First-principles data

Compound & Space group & Method & Unit cell volume [Å³] & Number of formula units Z & Volume per atom [Å³] \\
\hline
LuPb & Cmcm & r²SCAN & 219.3 & 4 & 27.41 \\